Simulation summary

Ba3Al5 (space group P63/mmc) by r2SCAN → temperature coefficient of resistivity at 300 K 0.35 % per K, volume resistivity at 77 K 26 μΩ cm, resistivity of a 8 nm nanowire along the most favorable of the three axes at 300 K 140 μΩ cm, current-weighted carrier mean free path ℓ (300 K) 3.5 nm, transport relaxation time τ_tr (Drude model, 300 K) 6.1 fs, electronic thermal conductivity from the Wiedemann–Franz law at 300 K 5.5 W/(m K)